DFT results

MoW3S5Te3 [#156], neutral Te vacancy (V_Te) (site 1 of 3), 36-atom host supercell, chemical potentials taken from the elemental phases | rVV10 | defect formation energy 1.33 eV